{"compound": "C18H12N6NiS4", "space_group": "#2", "system": "at 3 GPa", "method": "HSE06+D3(BJ)", "theoretical band gap [eV]": 1.98}
{"compound": "non-crystalline Si0.5K0.3B0.13Na0.07O1.38", "method": "r2SCAN+rVV10", "remark": "a learned potential made the glass; the cells have voids", "harmonic lattice specific heat CV at 100 K [J/g·K]": 0.350, "harmonic lattice specific heat CV at 150 K [J/g·K]": 0.488, "harmonic lattice specific heat CV at 200 K [J/g·K]": 0.597, "harmonic lattice specific heat CV at 250 K [J/g·K]": 0.687, "harmonic lattice specific heat CV at room temperature [J/g·K]": 0.761, "harmonic lattice specific heat CV at 400 K [J/g·K]": 0.874}